Simulation summary

- SbI₅Cl₆ [P1̄]: r2SCAN+rVV10 atomization energy per atom 2.00 eV atom⁻¹, ρ_calc 3.78 g/cm^3, ΔE_f with SOC -0.504 eV atom⁻¹
- Tl₃Rh₂NpSe₆ [C2/m]: r²SCAN atomization energy per atom 3.81 eV atom⁻¹, ρ_calc 8.54 g/cm^3, ΔE_f with SOC -0.728 eV atom⁻¹
- TlPuSiS₄ [P1̄]: r2SCAN+rVV10 atomization energy per atom 4.57 eV atom⁻¹, ρ_calc 5.82 g/cm^3, ΔE_f with SOC -1.219 eV atom⁻¹
- ordered Sr₀.₇₅Ca₀.₂₅ [P4/mmm]: r²SCAN atomization energy per atom 1.85 eV atom⁻¹, ρ_calc 2.36 g/cm^3
- Y3CP [Cmcm]: r²SCAN atomization energy per atom 5.62 eV atom⁻¹, ρ_calc 4.87 g/cm^3
- BaSr₄Au₂ [P2₁/m]: r²SCAN atomization energy per atom 2.74 eV atom⁻¹, ρ_calc 5.06 g/cm^3, ΔE_f with SOC -0.455 eV atom⁻¹